First-principles data

r²SCAN gives Hf3Mo2Zn in Cmmm (remark: metallic, and in good metals electrons carry most of the heat) a Pugh's ratio B/G of 2.49, a longitudinal wave velocity of 4.28 km s⁻¹, a speed of sound (transverse waves) of 2.19 km s⁻¹, a mean acoustic wave velocity of 2.45 km s⁻¹, a θD of 278 K and a minimum phonon thermal conductivity of 0.70 W/mK.

r²SCAN+SOC gives n-type conduction in ZnV2O2F8 in #2 (remark: The electrons are so heavy that they may hop rather than move in bands, which the calculation assumes) a thermopower at 600 K for a doping level of 1e+18 cm⁻³ of -856 uV/K, a thermopower at 600 K for a doping level of 1e+19 cm⁻³ of -658 uV/K, a thermopower at 600 K for a doping level of 1e+20 cm⁻³ of -459 uV/K and a thermopower at 600 K for a doping level of 1e+21 cm⁻³ of -259 uV/K.

r²SCAN+U gives FeP4O11 in #14 an energy above hull (E_hull) of 0.0 meV per atom and a D_calc of 2.74 g/cm3.

r²SCAN predicts that PmSnSbO6 in #163 has a hole eff. mass (ab plane) of 7.7 m_e and a hole mass parallel to the c-axis of 3.7 m_e.